r²SCAN's bands fitted to HSE06's (with spin-orbit coupling) run on NaLiCo2S4 (P-3m1), temperature: 300, bands: hse06, carriers: holes, doping: 19 finished: band gap used in the calculation (HSE06 with spin-orbit coupling) = 1.88 eV